Simulation summary

According to DFT-r2SCAN, a Bi3Ba/amorphous HfO2 stack (remark: a learned potential made the glass) has a vacuum work function of the separated metal slab of 2.38 eV and an ideal work of separation with unrelaxed surfaces of 1.53 J/m2.
According to DFT-r2SCAN, a crystalline HfTi/amorphous ZrO2 stack (remark: a learned potential made the glass) has a vacuum work function of the separated metal slab of 3.898 eV and an ideal work of separation with unrelaxed surfaces of 4.572 J/m2.
At the DFT-r2SCAN level, a crystalline V3HfN4/amorphous HfO2 stack (remark: a learned potential made the glass) shows a vacuum work function of the separated metal slab of 3.113 eV and an ideal work of separation with unrelaxed surfaces of 2.137 J/m2.
At the DFT-r2SCAN level, In3Mo on amorphous Al2O3 (remark: a learned potential made the glass) shows a vacuum work function of the separated metal slab of 4.025 eV and an ideal work of separation with unrelaxed surfaces of 0.473 J/m2.
At the DFT-r2SCAN level, a Ta/amorphous Al2O3 stack (remark: a learned potential made the glass) shows a vacuum work function of the separated metal slab of 3.926 eV and an ideal work of separation with unrelaxed surfaces of 3.137 J/m2.
At the DFT-r2SCAN level, a crystalline Nb3Be/amorphous HfO2 stack (remark: a learned potential made the glass) shows a vacuum work function of the separated metal slab of 4.064 eV and an ideal work of separation with unrelaxed surfaces of 3.345 J/m2.
At the DFT-r2SCAN level, a largely disordered SrTl/amorphous HfO2 stack (remark: a learned potential made the glass) shows a vacuum work function of the separated metal slab of 2.662 eV and an ideal work of separation with unrelaxed surfaces of 2.406 J/m2.
According to DFT-r2SCAN, Cd3Hf on amorphous HfO2 (remark: a learned potential made the glass) has a vacuum work function of the separated metal slab of 3.663 eV and an ideal work of separation with unrelaxed surfaces of 1.550 J/m2.
According to DFT-r2SCAN, Hf3Si on amorphous ZrO2 (remark: a learned potential made the glass) has a vacuum work function of the separated metal slab of 3.607 eV and an ideal work of separation with unrelaxed surfaces of 3.847 J/m2.
At the DFT-r2SCAN level, crystalline W3TiN4 on amorphous Al2O3 with 2 O/nm² between them (remark: a learned potential made the glass) shows a vacuum work function of the separated metal slab of 4.686 eV and an ideal work of separation with unrelaxed surfaces of 2.648 J/m2.
According to DFT-r2SCAN, a crystalline HfWC2/amorphous Al2O3 stack, with 7 O/nm² at the interface (remark: a learned potential made the glass) has a vacuum work function of the separated metal slab of 4.884 eV.
According to DFT-r2SCAN, MgNi on amorphous HfSiO4 (remark: a learned potential made the glass) has a vacuum work function of the separated metal slab of 3.28 eV and an ideal work of separation with unrelaxed surfaces of 1.33 J/m2.
At the DFT-r2SCAN level, a crystalline Au3W/amorphous Al2O3 stack, with 2 O/nm² at the interface (remark: a learned potential made the glass) shows a vacuum work function of the separated metal slab of 5.422 eV and an ideal work of separation with unrelaxed surfaces of 1.677 J/m2.
According to DFT-r2SCAN, W3Ga on amorphous HfO2 (remark: a learned potential made the glass) has a vacuum work function of the separated metal slab of 4.34 eV and an ideal work of separation with unrelaxed surfaces of 1.52 J/m2.
At the DFT-r2SCAN level, a crystalline Lu/amorphous Al2O3 stack, with 2 O/nm² at the interface (remark: a learned potential made the glass) shows a vacuum work function of the separated metal slab of 3.185 eV and an ideal work of separation with unrelaxed surfaces of 4.378 J/m2.
According to DFT-r2SCAN, a crystalline Mo3ZrC4/amorphous Al2O3 stack, with 7 O/nm² at the interface (remark: a learned potential made the glass) has a vacuum work function of the separated metal slab of 5.374 eV.